Calculated properties

r2SCAN+rVV10 run on C22H12F8N6NiO2 in P-1 finished: absolute value of eQV_zz/h at the oxygen nucleus = 9.44 MHz, highest NQR transition frequency for O = 2.83 MHz
r2SCAN+rVV10 run on CsAgScCl6 in C2 finished: cesium 5p occupation number per atom = 6.0, band center ε_5p − E_VBM of occupied Cs states = -6.64 eV, silver 4d occupation number per atom = 9.5, band center ε_4d − E_VBM of occupied Ag states = -3.12 eV, scandium 3d occupation number per atom = 1.5, chlorine 3p occupation number per atom = 5.5
r2SCAN+rVV10 run on Pb2P2Se6 in P2_1/c finished: bulk/shear modulus ratio = 2.28, speed of longitudinal sound waves = 3.06 km/s, vt = 1.61 km/s, mean sound speed = 1.80 km/s, Debye temperature θD = 181 K, minimum lattice thermal conductivity κ_min = 0.40 W/(m K)
r²SCAN run on Cr3Co in Pm-3n finished: ΔHf = 0.25 eV/atom
r²SCAN run on DyVB4 in Pbam finished: shortest B–B distance = 1.76 Å, shortest V–B distance = 2.28 Å, shortest Dy–B distance = 2.62 Å
PBEsol on HSE06 bands + SOC run on InGa2AlP4 in P-4m2, +1% biaxial strain in the (001) plane finished: orientation-averaged mobility of holes at room temperature = 141.4 cm²/Vs, average μh in the strain plane at room temperature = 146.3 cm²/Vs
r2SCAN+rVV10 run on Cs6PbSe4 in P6_3mc finished: hull distance = 0.0 meV per atom, E_coh per atom = 2.94 eV/atom, density = 4.66 g cm⁻³, formation energy per atom including spin-orbit coupling = -1.233 eV/atom
r²SCAN run on LaZn2PN4 in I-42m finished: average self-force constant of La = 192 N/m, average self-force constant of Zn = 148 N/m, average self-force constant of P = 661 N/m, average self-force constant of N = 289 N/m
r²SCAN run on CaYPtAu in Amm2 finished: maximum ρλ over the transport axes = 18.8 ×10⁻¹⁶ Ω m²
r2SCAN+rVV10 run on Y5AgSe8 in F-43m finished: vibrational free energy F_vib at T = 50 K = 24 meV per atom, vibrational free energy F_vib at T = 100 K = 18 meV per atom, vibrational free energy F_vib at T = 200 K = -6 meV per atom, vibrational free energy F_vib at T = 298 K = -42 meV per atom, vibrational free energy F_vib at T = 600 K = -195 meV per atom, vibrational free energy F_vib at T = 1000 K = -458 meV per atom
r2SCAN+rVV10 run on Cs2LiCaI5 in Cmc2_1 finished: absolute value of eQV_zz/h at the calcium nucleus = 1.36 MHz, highest NQR transition frequency for Ca = 0.273 MHz
r2SCAN with HSE06 band edges run on CaTe2O5 in P2_1/c, interstitial Te, in the growth that favours it most finished: defect formation energy at the valence band maximum (q = +4) = -3.88 eV, defect formation energy at the valence band maximum (q = +3) = -1.98 eV, defect formation energy at the valence band maximum (q = +2) = -1.31 eV, defect formation energy at the valence band maximum (q = +1) = 1.24 eV, defect formation energy at the valence band maximum (q = 0) = 3.01 eV, defect formation energy at the valence band maximum (q = -1) = 5.76 eV